At the r2SCAN+rVV10 level, the Sr-Ni-Cu compound Sr₈NiCu₂ (C2/m, #12) shows a unit cell volume (Z = 2) of 918.9 Å³.
According to bond-order (force field), Cd5SeTe4 (R3m) has a unit cell volume (hexagonal axes, 30 atoms) of 979.8 Å³.
At the r²SCAN level, the strontium calcium zirconium nitride SrCaZr₂N₄ (P4mm, #99) shows a unit cell volume of 132.3 Å³ and a number of formula units Z of 1.
According to GGA-PBEsol, Mo3Ru6Co (P3m1) has a unit cell volume of 137.1 Å³ and a number of formula units Z of 1.
According to MEAM (force field), the Co-Fe compound CoFe (Cmmm, #65) has a unit cell volume (4 atoms) of 45.66 Å³ and a volume per atom of 11.42 Å³.
According to r²SCAN, Os5Pt (Cmmm) has a unit cell volume of 170.6 Å³ and a number of atoms in the cell of 12.
At the SCAN level, the titanium indium tin carbide Ti₄InSnC₂ (P6̄m2, #187) shows a unit cell volume of 118.5 Å³, a number of atoms in the cell of 8 and a volume per atom of 14.81 Å³.
According to GGA-PBEsol, C₂Si₃ (Imm2, #44) has a unit cell volume of 235.5 Å³, a number of atoms in the cell of 20 and a volume per atom of 11.77 Å³.
At the r²SCAN level, the Ag-In-Sn compound AgInSn (P1, #1) shows a unit cell volume of 144.5 Å³, a number of atoms in the cell of 6 and a volume per atom of 24.08 Å³.
According to r²SCAN, W₆O₁₅N (Pm, #6) has a unit cell volume of 293.9 Å³ and a number of formula units Z of 1.
At the r²SCAN level, RaHCl (P4/nmm, #129) shows a unit cell volume (6 atoms) of 153.5 Å³.
At the r²SCAN level, tetragonal SrTiO3 (I4/mcm) shows a unit cell volume (Z = 4) of 239.6 Å³.
According to HSE06+D3, the bismuth copper iodide BiCuI₄ (Imma, #74) has a unit cell volume of 847.0 Å³ and a number of formula units Z of 4.
At the r2SCAN+rVV10 level, rubidium thiocyanate (Pnma, #62) shows a unit cell volume of 445.8 Å³ and a number of atoms in the cell of 16.
According to LAK, KScTe2 (R-3m) has a unit cell volume (hexagonal axes, Z = 3) of 404.6 Å³.
At the r2SCAN+rVV10 level, sodium ditellurite (C2/c, #15) shows a unit cell volume (Z = 8) of 1060 Å³.
At the r²SCAN level, the titanium tin carbide Ti₃SnC₂ (P3̄m1, #164) shows a unit cell volume (6 atoms) of 80.28 Å³.
At the GGA-PBEsol level, the gold oxide AuO (I4₁/a, #88) shows a unit cell volume (32 atoms) of 448.1 Å³.
At the HSE06 level, the Ca-Y-Ir-Rh compound CaYIrRh₃ (R3m, #160) shows a unit cell volume (hexagonal axes) of 314.3 Å³, a number of formula units Z of 3 and a volume per atom of 17.46 Å³.
At the PET-OMat-S (machine-learned potential) level, the Mo-Ni-Al compound MoNi₆Al (P4/mmm, #123) shows a unit cell volume of 92.40 Å³, a number of atoms in the cell of 8 and a volume per atom of 11.55 Å³.
According to PBE+D3, ZnSiN2 (R3m) has a unit cell volume (hexagonal axes, Z = 3) of 127.4 Å³.
At the r²SCAN level, the cadmium zinc telluride Cd₃Zn₄Te₇ (R3m, #160) shows a unit cell volume (hexagonal axes, Z = 3) of 1317 Å³.
At the r2SCAN+rVV10 level, bcc tantalum shows a unit cell volume of 35.76 Å³ and a number of atoms in the cell of 2.
At the r²SCAN level, Rb3AgAu3 (Cmcm) shows a unit cell volume of 887.9 Å³ and a number of formula units Z of 4.